DFT results

Formula; Space group; Theory; Result
chalcopyrite CuBSe2; I-42d; the RPA on formation and cohesion (on r²SCAN's orbitals); "formation energy E_f at the RPA level -0.27 eV per atom; RPA cohesive energy 3.66 eV per atom"
La₄Y₂O₉; #12; the RPA on formation and cohesion (on r²SCAN's orbitals); formation energy E_f at the RPA level -3.69 eV per atom